Calculated properties

| Crystal | Functional | Volume of the unit cell (Z = 4) [Å³] |
|---|---|---|
| mixed-valence perovskite CsAuCl3 | DFT-r2SCAN | 610.4 |